Simulation summary

Q: What does DFT (r2SCAN) give for Pd3Cs2H2 (space group R-3m)?
A: The enthalpy of formation is -0.2 eV per atom.